Calculated properties

r2SCAN+U run on monoclinic Sr3CoRuO6 (C2/c) finished: electrons per atom (filled shells, Co 3d) = 7.2, band centre from the valence band top (filled shells, Co 3d) = -4.00 eV, electrons per atom (filled shells, Ru 4d) = 5.9, band centre from the valence band top (filled shells, Ru 4d) = -3.70 eV, electrons per atom (filled shells, O 2p) = 5.2, band centre from the valence band top (filled shells, O 2p) = -3.56 eV
DFT (r2SCAN) run on tetragonal CdZn(SeCN)4 (I-4) finished: electrons per atom (filled shells, Cd 4d) = 10, band centre from the valence band top (filled shells, Cd 4d) = -7.51 eV, electrons per atom (filled shells, Zn 3d) = 9.9, band centre from the valence band top (filled shells, Zn 3d) = -5.34 eV, electrons per atom (filled shells, C 2p) = 2.1, band centre from the valence band top (filled shells, C 2p) = -3.97 eV
DFT (r2SCAN) run on orthorhombic Ni14CuSn (Amm2) finished: electrons per atom (filled shells, Ni 3d) = 8.8, band centre from the Fermi level (filled shells, Ni 3d) = -2.19 eV, electrons per atom (filled shells, Cu 3d) = 9.7, band centre from the Fermi level (filled shells, Cu 3d) = -3.35 eV, electrons per atom (filled shells, Sn 5s) = 1.4, band centre from the Fermi level (filled shells, Sn 5s) = -9.18 eV
r2SCAN+rVV10 run on La2YScSe6 (P21/c) finished: electrons per atom (filled shells, La 5d) = 1.7, electrons per atom (filled shells, La 4f) = 0.2, band centre from the valence band top (filled shells, La 4f) = -1.45 eV, electrons per atom (filled shells, Y 4d) = 1.8, electrons per atom (filled shells, Sc 3d) = 1.6, electrons per atom (filled shells, Se 4p) = 4.7
r2SCAN+rVV10 run on C10H12N2O10Zn2 (P21/c) finished: electrons per atom (filled shells, C 2p) = 2.4, band centre from the valence band top (filled shells, C 2p) = -5.32 eV, electrons per atom (filled shells, O 2p) = 4.8, band centre from the valence band top (filled shells, O 2p) = -3.47 eV
DFT (r2SCAN) run on cubic Mg2ZrPd (F-43m) finished: electrons per atom (filled shells, Zr 4d) = 3.7, band centre from the Fermi level (filled shells, Zr 4d) = -1.41 eV, electrons per atom (filled shells, Pd 4d) = 9.3, band centre from the Fermi level (filled shells, Pd 4d) = -3.22 eV
r2SCAN+rVV10 run on rhombohedral LiPb2InBr6 (R3) finished: electrons per atom (filled shells, Br 4p) = 5.4, band centre from the valence band top (filled shells, Br 4p) = -2.39 eV
DFT (r2SCAN) run on orthorhombic NiSn4 (Fddd) finished: electrons per atom (filled shells, Ni 3d) = 8.9, band centre from the Fermi level (filled shells, Ni 3d) = -2.08 eV, electrons per atom (filled shells, Sn 5s) = 1.5, band centre from the Fermi level (filled shells, Sn 5s) = -7.24 eV, electrons per atom (filled shells, Sn 5p) = 2.5, band centre from the Fermi level (filled shells, Sn 5p) = -3.39 eV